Compound, Space group, Theory, Volume [Å³/atom]
Mg2Ni3Ir, P63/mmc, r²SCAN, 13.5